{"formula": "PbHgSTe", "sg": "No. 8", "xc": "PET-MAD-S 1.6 (machine-learned potential)", "volume of the conventional unit cell (16 atoms) [Å³]": 474.4, "volume per atom [Å³]": 29.65}